DFT results

Sc2In2S in R-3m
functional: r2SCAN
energy above hull (E_hull): 103 meV atom⁻¹
atomization energy per atom: 4.19 eV/atom
DOS(E_F): 0.56 per eV per atom
bare Sommerfeld coefficient: 6.60 mJ/(mol K²)
density: 5.17 g/cm³

ScPd5Cu2 in Pbam, No. 55
functional: r2SCAN
energy above hull (E_hull): 60 meV atom⁻¹
atomization energy per atom: 4.47 eV/atom
DOS(E_F): 0.25 per eV per atom
bare Sommerfeld coefficient: 4.80 mJ/(mol K²)
density: 10.03 g/cm³

Fe5CoRh2 in I4/mmm, No. 139
functional: r2SCAN
energy above hull (E_hull): 2 meV atom⁻¹
atomization energy per atom: 5.07 eV/atom
DOS(E_F): 0.21 per eV per atom
bare Sommerfeld coefficient: 3.84 mJ/(mol K²)
density: 9.05 g/cm³

Mg2TiO4 in P4122, No. 91
functional: r2SCAN
C_V at 50 K: 7.0 J/(mol K)
C_V at 100 K: 35.0 J/(mol K)
C_V at 200 K: 93.8 J/(mol K)
C_V at 298 K: 126.7 J/(mol K)
C_V at 600 K: 160.3 J/(mol K)
C_V at 1000 K: 169.4 J/(mol K)
expt.: Mg2TiO4 (Fd-3m): heat capacity = 129 J/(mol K) (298 K)

La3Al2Sn2 in Immm, No. 71
functional: r2SCAN
energy above hull (E_hull): 0.0 meV atom⁻¹
atomization energy per atom: 4.41 eV/atom
DOS(E_F): 0.41 per eV per atom
bare Sommerfeld coefficient: 6.72 mJ/(mol K²)
density: 5.75 g/cm³
spin-orbit-corrected formation energy per atom: -0.765 eV/atom

AlPO4 in I-4, No. 82
functional: r2SCAN
C_V at 50 K: 15.0 J/(mol K)
C_V at 100 K: 34.8 J/(mol K)
C_V at 200 K: 67.2 J/(mol K)
C_V at 298 K: 90.0 J/(mol K)
C_V at 600 K: 124.8 J/(mol K)
C_V at 1000 K: 139.2 J/(mol K)
expt.: AlPO4 (phase not stated): heat capacity = 22.27 cal/(mol K) (298 K)

RuSbAs in P21/c, No. 14
functional: PBEsol
frequency of the lowest Γ-point optical mode (negative values denote imaginary frequencies): 68.93 1/cm
direction-averaged CLTE at 300 K: 7.224 ×10⁻⁶ K⁻¹
average Grüneisen parameter at 300 K: 1.357
Cp (300 K): 72.75 J/(mol K)
entropy at 298.15 K: 103.41 J/(mol K)

gamma-Ag5Zn8
functional: r2SCAN
energy above hull (E_hull): 16 meV atom⁻¹
atomization energy per atom: 2.04 eV/atom
DOS(E_F): 0.13 per eV per atom
bare Sommerfeld coefficient: 3.9 mJ/(mol K²)
density: 8.80 g/cm³

In3Al5O12 in Ia-3d, No. 230
functional: r2SCAN
C_V at 50 K: 38 J/(mol K)
C_V at 100 K: 118 J/(mol K)
C_V at 200 K: 262 J/(mol K)
C_V at 298 K: 350 J/(mol K)
C_V at 600 K: 450 J/(mol K)
C_V at 1000 K: 480 J/(mol K)

EuCuP in P63/mmc, No. 194
functional: r2SCAN
C_V at 50 K: 24.3 J/(mol K)
C_V at 100 K: 48.6 J/(mol K)
C_V at 200 K: 65.4 J/(mol K)
C_V at 298 K: 70.2 J/(mol K)
C_V at 600 K: 73.5 J/(mol K)
C_V at 1000 K: 74.4 J/(mol K)

MoNi8 in I4/mmm, No. 139
functional: r2SCAN
energy above hull (E_hull): 28 meV atom⁻¹
atomization energy per atom: 4.76 eV/atom
DOS(E_F): 1.06 per eV per atom
bare Sommerfeld coefficient: 22.59 mJ/(mol K²)
density: 9.55 g/cm³

MgTaCo2 in Fm-3m, No. 225
functional: PBEsol+DMFT
electronic specific heat coefficient: 18.168 mJ/(mol K²)